Computed values

compound & space group & theory & remark & result \\
\hline
MnCo₃ intermetallic & P6₃/mmc & GAM & - & total magnetic moment 9.02 μB per formula unit \\
MnPbAl2 & I4/mmm & GGA-PBEsol & another spin order may be lower & net magnetic moment 3.16 μB per formula unit \\
Ta₃Co₂Ni₄ intermetallic & I4/mmm & r²SCAN & - & M_tot per f.u. 0.00 Bohr magnetons \\
Ta₄RePt₂ intermetallic & P2₁/m & r²SCAN & - & magnetic moment 0.00 μB per formula unit \\
CuZn₃Po₄ & P-43m & r2SCAN+rVV10 & - & magnetic moment 0.00 μB per formula unit \\
Cs2RuCl6 & Fm-3m & r2SCAN+D3(BJ) & other calculations of this phase find no net moment & magnetic moment 2.00 μB/formula unit \\
Co₄Ni₅ intermetallic & I4/mmm & SOGGA & - & M_tot per f.u. 9.73 Bohr magnetons \\
ZrGeTe & P4/nmm & r2SCAN+D4 & - & magnetic moment 0.00 μB per formula unit \\
Co₇Ge₃ (cobalt germanide) & C2/m & r²SCAN & - & M_tot 9.97 μB per formula unit \\
CdBe4Te5 & I-4 & r2SCAN+rVV10 & - & net moment 0.00 μB/formula unit \\
KBaP (potassium barium phosphide) & P6₃/mmc & r2SCAN+rVV10 & - & net magnetic moment 0.00 μB per formula unit \\
CsCl-type SmTl & - & GGA-PBE & 4f moments left out & net moment 0.00 μB/formula unit \\
HfMoZrTiO₈ & P2 & GGA-PBEsol & another spin order may be lower & magnetic moment 1.97 μB/formula unit \\
MnBO₃ & R-3 & r2SCAN+U & - & magnetic moment 4.0 μB per formula unit \\
SrHo₈Cu₈Pb₇ intermetallic & Fmm2 & r²SCAN & 4f moments left out; the magnetic order is undecided & magnetic moment per formula unit 0.78 μB \\
CuO₂ (copper oxide) & Immm & r²SCAN & another spin order may be lower & magnetic moment 1.00 μB/formula unit \\
EuB₆ (europium boride) & Pm-3m & r²SCAN & - & magnetic moment 6.85 μB/formula unit \\
CrSeI & Cmcm & r2SCAN+rVV10 & - & M_tot 3.0 μB per formula unit \\
Cs₂NbVO₆ (cesium niobium vanadium oxide) & P2₁/m & r2SCAN+rVV10 & - & net magnetic moment 0.00 μB/formula unit \\
BeCo & Pm-3m & GGA-PBEsol & - & net moment 0.36 μB/formula unit \\
YRe₂B₆ (yttrium rhenium boride) & Immm & GGA-PBE & - & net moment 0.00 μB/formula unit \\
KGe (potassium germanide) & C2/c & r²SCAN & - & total magnetic moment 0.00 μB per formula unit \\
Sc2Si2N4Se & P21 & r2SCAN+rVV10 & - & M_tot per f.u. 0.00 Bohr magnetons \\
Ta15SnGeC14 & P3m1 & r²SCAN & - & total spin moment per formula unit 0.00 μB \\
Mn₂BiSbSe₄I₂ & Cm & SCAN & another spin order may be lower & M_tot per f.u. 10.0 Bohr magnetons \\
Pa₂PbC (protactinium lead carbide) & P6₃/mmc & r²SCAN & - & M_tot 0.00 μB per formula unit \\
Cs₃Bi intermetallic & Fm-3m & GGA-PBE & - & magnetic moment 0.00 μB/formula unit \\
CsOsF₆ (cesium osmium fluoride) & R-3 & r²SCAN & other calculations of this phase find no net moment & magnetic moment 3.00 μB/formula unit \\
MgHf₂ZrN₄ (magnesium hafnium zirconium nitride) & I4/mmm & r²SCAN & - & total magnetic moment per formula unit 0.00 μB \\
KLi₄Br₅ (potassium lithium bromide) & I-4 & r2SCAN+rVV10 & - & net moment per formula unit 0.00 μB \\
TiCr3N4 & Pm-3m & AM05 & not the ground state & M_tot 7.48 μB per formula unit \\
GaAlTe₂ (gallium aluminum telluride) & P-6m2 & optB86b-vdW & - & net magnetic moment 0.00 μB/formula unit \\